First-principles data

With r2SCAN+rVV10, we obtain for a-SiC0.163 (density 2.431 g/cm³) (remark: a learned potential made the glass) a lattice vibrational entropy at 300 K of 2.20 k_B per atom and a ZPVE of 68.0 meV/atom.

Calculations on amorphous arsenic-tellurium-selenium (22 at.% As, 17 at.% Te and 61 at.% Se) with r2SCAN+rVV10 (remark: a learned potential made the glass) yield a lattice vibrational entropy at 300 K of 5.35 k_B per atom and a ZPVE of 23.5 meV/atom.